DFT results

Crystal; Symmetry; Method; Remark; Result
Cd3Mg3S2Te4; Pm, No. 6; PBEsol; -; "volume of the conventional unit cell 361.5 Å³; number of formula units Z 1"
GdInTeO6; P321, No. 150; BEEF-vdW; -; volume of the conventional unit cell (Z = 3) 374.8 Å³
Cd5HgTe6; C2/m; PBE; -; "cell volume V 725.4 Å³; number of formula units Z 2"
vanadium tantalum niobium oxide V2TaNbO8; C2/m, No. 12; optB88-vdW; -; unit cell volume (24 atoms) 267.0 Å³
lanthanum nickel germanide LaNiGe; P-6m2, No. 187; r²SCAN; -; "volume of the conventional unit cell 63.78 Å³; number of formula units Z 1"
NaLiSr4BiAsTe2; Pmmn, No. 59; r2SCAN+rVV10; -; unit cell volume (Z = 2) 633.4 Å³
Sn2SeS3; P1, No. 1; r²SCAN; -; "unit cell volume 179.0 Å³; number of formula units Z 1"
actinium cobalt manganese oxide Ac2CoMnO6; C2/m, No. 12; r2SCAN+U; -; "conventional cell volume 246.0 Å³; number of formula units Z 2"
PtCuOSe; R3m, No. 160; PBEsol; -; "cell volume (hexagonal axes) 168.6 Å³; number of formula units Z 3; volume per atom 14.05 Å³"
TiPt2S5Se; P3m1; rev-vdW-DF2; -; cell volume (Z = 1) 172.5 Å³
CoAu2Zn5 intermetallic; I4/mmm, No. 139; r²SCAN; -; "cell volume V 226.5 Å³; number of formula units Z 2; volume per atom 14.15 Å³"
InCu3O2; R-3m; SevenNet-0 (machine-learned potential); doubtful: it relaxed to a cell whose proportions differ from the given one's by over 8%; "volume of the unit cell (hexagonal axes) 265.3 Å³; number of formula units Z 3"
Mo2SSeTe2; P3m1; LDA; -; "conventional cell volume 123.9 Å³; number of formula units Z 1; volume per atom 20.65 Å³"
Ti5Pd intermetallic; P4/mmm, No. 123; PBEsol; -; volume of the conventional unit cell (Z = 1) 96.54 Å³
Rh2O3(II)-type In2O3; -; PBE; -; "unit cell volume 257.1 Å³; number of formula units Z 4"
aluminum zirconium titanium oxide Al4ZrTi2O12; R-3, No. 148; rigid-ion Morse (force field); -; "volume of the unit cell (hexagonal axes) 552.8 Å³; number of atoms in the cell 57"